First-principles data

r2SCAN meta-GGA run on Ca5Mg4 (C2/m, No. 12) finished: second-order elastic constant C11 = 52.2 GPa, second-order elastic constant C12 = 5.9 GPa, second-order elastic constant C13 = 13.1 GPa, second-order elastic constant C22 = 52.2 GPa, second-order elastic constant C23 = 19.4 GPa, second-order elastic constant C33 = 39.6 GPa
r2SCAN+rVV10 run on SnP2O6F2 (P-3, No. 147) finished: ΔH_f = -2.44 eV/atom
HSE06 hybrid DFT run on HgAt (F-43m, No. 216) finished: calculated bandgap = 0.00 eV
r2SCAN+U run on Mn2FeReO6 (P21/c) finished: second-order elastic constant C11 = 247 GPa, second-order elastic constant C12 = 139 GPa, second-order elastic constant C13 = 93.3 GPa, second-order elastic constant C22 = 294 GPa, second-order elastic constant C23 = 112 GPa, second-order elastic constant C33 = 190 GPa
r2SCAN meta-GGA run on MgPtSn2 (R-3m, No. 166) finished: ΔH_f = -0.57 eV/atom
r2SCAN meta-GGA run on Ba2YPaO6 (Fm-3m, No. 225) finished: total magnetic moment per atom = 0.00 μ_B/atom
r2SCAN+rVV10 run on P42/mnm TiO2(100) on Pbcm TlF(100) finished: separation work = 0.233 J/m², shortest interfacial contact distance = 3.13 Å, interfacial dipole = 0.151 eV
r2SCAN meta-GGA run on Ti2V (Cmmm) finished: K_0 = 106 GPa
r2SCAN meta-GGA run on LaRhAl2 (Cmcm, No. 63) finished: CIE L* = 77, color coordinate a* = 3, CIELAB b* = 3, chroma in the CIE L*a*b* colour space = 4
OFR2 run on ordered Sc0.5In0.5N (Pmmn, No. 59), [001] axis strained uniaxially by -1% finished: calculated bandgap = 1.99 eV
r2SCAN meta-GGA run on Ba4YCuW2O12 (P4/mmm, No. 123) finished: bulk modulus = 130 GPa
r2SCAN with HSE06 band edges run on ordered Ga0.5Al1.5O3 (P-1, No. 2), Al vacancy, 2i site at (0.32, 0.08, 0.68) finished: unpaired electron count at charge -2 = 1, unpaired electron count at charge -3 = 0.00